DFT results

At the r2SCAN+rVV10 shifted to the HSE06 gap level, ordered ScBr1.5Cl0.5 (C2/m, No. 12) shows a calculated absorption onset relative to the band gap of 0.17 eV, an E_onset (direct absorption, α = 10/μm) of 1.01 eV, a 589 nm absorption coefficient due to k-conserving transitions of 11 per μm and a photovoltaic efficiency limit of a 0.5 μm film from direct optical transitions of 23.8 %.
At the r2SCAN shifted to the HSE06 gap level, Ca2CuRh3O8 (Cm, No. 8) shows a calculated absorption onset relative to the band gap of 0.03 eV, an E_onset (direct absorption, α = 10/μm) of 1.03 eV, a 589 nm absorption coefficient due to k-conserving transitions of 12 per μm and a photovoltaic efficiency limit of a 0.5 μm film from direct optical transitions of 26.2 %.
According to r2SCAN+U shifted to the HSE06 gap, CoTeO4 (P21/c, No. 14) has a calculated absorption onset relative to the band gap of 0.74 eV, an E_onset (direct absorption, α = 10/μm) of 3.48 eV, a 589 nm absorption coefficient due to k-conserving transitions of 0.018 per μm and a photovoltaic efficiency limit of a 0.5 μm film from direct optical transitions of 7.7 %.
According to r2SCAN+rVV10 shifted to the HSE06 gap, KCeBr5 (C2/c, No. 15) has a calculated absorption onset relative to the band gap of 0.06 eV, an E_onset (direct absorption, α = 10/μm) of 2.56 eV, a 589 nm absorption coefficient due to k-conserving transitions of 0.00 per μm and a photovoltaic efficiency limit of a 0.5 μm film from direct optical transitions of 16.2 %.
According to r2SCAN+rVV10 shifted to the HSE06 gap, PtBr2 (R-3m) has a calculated absorption onset relative to the band gap of 0.18 eV, an E_onset (direct absorption, α = 10/μm) of 3.15 eV, a 589 nm absorption coefficient due to k-conserving transitions of 0.00 per μm and a photovoltaic efficiency limit of a 0.5 μm film from direct optical transitions of 6.3 %.
According to r2SCAN+rVV10 shifted to the HSE06 gap, KIF (I4/mmm, No. 139) has a calculated absorption onset relative to the band gap of 0.61 eV, an E_onset (direct absorption, α = 10/μm) of 4.37 eV, a 589 nm absorption coefficient due to k-conserving transitions of 0.00 per μm and a photovoltaic efficiency limit of a 0.5 μm film from direct optical transitions of 4.0 %.
According to r2SCAN+rVV10 shifted to the HSE06 gap, SrY2Se4 (Cmcm) has a calculated absorption onset relative to the band gap of 0.68 eV, an E_onset (direct absorption, α = 10/μm) of 3.25 eV, a 589 nm absorption coefficient due to k-conserving transitions of 0.00 per μm and a photovoltaic efficiency limit of a 0.5 μm film from direct optical transitions of 9.5 %.
At the r2SCAN+rVV10 shifted to the HSE06 gap level, Ba3ScP3 (Pnma, No. 62) shows a calculated absorption onset relative to the band gap of 0.09 eV, an E_onset (direct absorption, α = 10/μm) of 2.12 eV, a 589 nm absorption coefficient due to k-conserving transitions of 9.1 per μm and a photovoltaic efficiency limit of a 0.5 μm film from direct optical transitions of 25.9 %.
According to r2SCAN+rVV10 shifted to the HSE06 gap, RbInSnAs2 (C2/m, No. 12) has a calculated absorption onset relative to the band gap of 0.17 eV, a 589 nm absorption coefficient due to k-conserving transitions of 45 per μm and a photovoltaic efficiency limit of a 0.5 μm film from direct optical transitions of 11.0 %.
According to r2SCAN shifted to the HSE06 gap, Li3PrAs2 (P-3m1, No. 164) (remark: 4f levels left out) has a calculated absorption onset relative to the band gap of 0.80 eV, an E_onset (direct absorption, α = 10/μm) of 1.55 eV, a 589 nm absorption coefficient due to k-conserving transitions of 26 per μm and a photovoltaic efficiency limit of a 0.5 μm film from direct optical transitions of 7.3 %.
According to r2SCAN+rVV10 shifted to the HSE06 gap, Cm2GeCl2 (P-3m1, No. 164) has a calculated absorption onset relative to the band gap of 0.24 eV, an E_onset (direct absorption, α = 10/μm) of 0.92 eV, a 589 nm absorption coefficient due to k-conserving transitions of 20 per μm and a photovoltaic efficiency limit of a 0.5 μm film from direct optical transitions of 13.2 %.
At the r2SCAN+rVV10 shifted to the HSE06 gap level, C8H7EuO9S (P-1, No. 2) shows a calculated absorption onset relative to the band gap of 0.00 eV, an E_onset (direct absorption, α = 10/μm) of 2.75 eV, a 589 nm absorption coefficient due to k-conserving transitions of 0.00 per μm and a photovoltaic efficiency limit of a 0.5 μm film from direct optical transitions of 8.8 %.
At the r2SCAN shifted to the HSE06 gap level, Nd4O4Se3 (Amm2) (remark: 4f levels left out) shows a calculated absorption onset relative to the band gap of 0.17 eV, an E_onset (direct absorption, α = 10/μm) of 2.47 eV, a 589 nm absorption coefficient due to k-conserving transitions of 0.00 per μm and a photovoltaic efficiency limit of a 0.5 μm film from direct optical transitions of 14.0 %.
At the r2SCAN shifted to the HSE06 gap level, Mn3Ga2Cr12Se24 (I-4m2, No. 119) shows a calculated absorption onset relative to the band gap of 0.47 eV, an E_onset (direct absorption, α = 10/μm) of 1.91 eV, a 589 nm absorption coefficient due to k-conserving transitions of 18 per μm and a photovoltaic efficiency limit of a 0.5 μm film from direct optical transitions of 20.1 %.
At the r2SCAN shifted to the HSE06 gap level, MgScON (P4/mmm, No. 123) shows a calculated absorption onset relative to the band gap of 0.00 eV, an E_onset (direct absorption, α = 10/μm) of 2.28 eV, a 589 nm absorption coefficient due to k-conserving transitions of 5.2 per μm and a photovoltaic efficiency limit of a 0.5 μm film from direct optical transitions of 22.4 %.
At the r2SCAN shifted to the HSE06 gap level, IrTa(PO4)3 (P1) shows a calculated absorption onset relative to the band gap of 0.02 eV, an E_onset (direct absorption, α = 10/μm) of 1.92 eV, a 589 nm absorption coefficient due to k-conserving transitions of 4.0 per μm and a photovoltaic efficiency limit of a 0.5 μm film from direct optical transitions of 14.7 %.
According to r2SCAN shifted to the HSE06 gap, CuGaW2O8 (C2/c, No. 15) has a calculated absorption onset relative to the band gap of 0.15 eV, an E_onset (direct absorption, α = 10/μm) of 1.97 eV, a 589 nm absorption coefficient due to k-conserving transitions of 15 per μm and a photovoltaic efficiency limit of a 0.5 μm film from direct optical transitions of 22.4 %.
At the r2SCAN+rVV10 shifted to the HSE06 gap level, C6H4B2Cl6N2Se (C2/c) shows a calculated absorption onset relative to the band gap of 0.02 eV, an E_onset (direct absorption, α = 10/μm) of 2.73 eV, a 589 nm absorption coefficient due to k-conserving transitions of 0.00 per μm and a photovoltaic efficiency limit of a 0.5 μm film from direct optical transitions of 10.1 %.
At the r2SCAN+rVV10 shifted to the HSE06 gap level, SrAg2GeS4 (Pmn21, No. 31) shows a calculated absorption onset relative to the band gap of 0.50 eV, an E_onset (direct absorption, α = 10/μm) of 3.46 eV, a 589 nm absorption coefficient due to k-conserving transitions of 0.00 per μm and a photovoltaic efficiency limit of a 0.5 μm film from direct optical transitions of 5.6 %.
At the r2SCAN shifted to the HSE06 gap level, Li4SnSb2 (R-3m, No. 166) shows a calculated absorption onset relative to the band gap of 0.35 eV, an E_onset (direct absorption, α = 10/μm) of 1.26 eV, a 589 nm absorption coefficient due to k-conserving transitions of 72 per μm and a photovoltaic efficiency limit of a 0.5 μm film from direct optical transitions of 20.1 %.
At the r2SCAN shifted to the HSE06 gap level, K2CdPH (P21/m, No. 11) shows a calculated absorption onset relative to the band gap of 0.24 eV, an E_onset (direct absorption, α = 10/μm) of 2.89 eV, a 589 nm absorption coefficient due to k-conserving transitions of 0.037 per μm and a photovoltaic efficiency limit of a 0.5 μm film from direct optical transitions of 15.7 %.
At the r2SCAN shifted to the HSE06 gap level, Na2Rh2GeSe6 (C2/m) shows a calculated absorption onset relative to the band gap of 0.20 eV, an E_onset (direct absorption, α = 10/μm) of 2.22 eV, a 589 nm absorption coefficient due to k-conserving transitions of 3.3 per μm and a photovoltaic efficiency limit of a 0.5 μm film from direct optical transitions of 19.2 %.
According to r2SCAN+rVV10 shifted to the HSE06 gap, GaAsSeS3 (P1, No. 1) has a calculated absorption onset relative to the band gap of 0.61 eV, an E_onset (direct absorption, α = 10/μm) of 3.14 eV, a 589 nm absorption coefficient due to k-conserving transitions of 0.00 per μm and a photovoltaic efficiency limit of a 0.5 μm film from direct optical transitions of 4.7 %.
According to r2SCAN shifted to the HSE06 gap, Ag2GeS3 (Imm2, No. 44) has a calculated absorption onset relative to the band gap of 0.10 eV, an E_onset (direct absorption, α = 10/μm) of 1.95 eV, a 589 nm absorption coefficient due to k-conserving transitions of 11 per μm and a photovoltaic efficiency limit of a 0.5 μm film from direct optical transitions of 23.8 %.